{"compound": "β-strontium carbodiimide", "space_group": "R3̄m, rhombohedral", "system": "(0001) biaxial strain, ε = -0.8%", "method": "PBEsol", "remark": "without LO-TO splitting", "highest optical phonon frequency at Γ [cm⁻¹]": 2050}
{"compound": "blue gold (In₂Au)", "system": "under biaxial strain of +3% in the (111) plane, other dimensions fixed", "method": "RPBE", "remark": "without LO-TO splitting", "highest optical phonon frequency at Γ [cm⁻¹]": 99}
{"compound": "B1 tantalum(IV) carbide", "system": "at p = 8 GPa", "method": "PET-OMAD-S (machine-learned potential)", "remark": "without LO-TO splitting", "highest optical phonon frequency at Γ [cm⁻¹]": 589}
{"compound": "BiSr₂I", "space_group": "R3̄m, rhombohedral", "method": "r2SCAN+rVV10", "remark": "without LO-TO splitting", "highest optical phonon frequency at Γ [cm⁻¹]": 135}
{"compound": "BeLaB₃O₇", "space_group": "Pc, monoclinic", "method": "PBEsol", "remark": "without LO-TO splitting", "highest optical phonon frequency at Γ [cm⁻¹]": 1202}